Simulation summary

When cubic perovskite NiRbF3 is calculated with DFT (r2SCAN), the largest atomic moment is 1.70 μB, the magnetisation is 0.00 T and the lead of parallel spins over the best other order is -100 meV per magnetic atom. In experiments on NiRbF3 (P63/mmc), the saturation magnetisation is 0.125 T.
We ran DFT (r2SCAN) on RhK2F6 (P-3m1) and found that its largest atomic moment is 0.59 μB, its magnetisation is 0.00 T and its lead of parallel spins over the best other order is -2 meV per magnetic atom.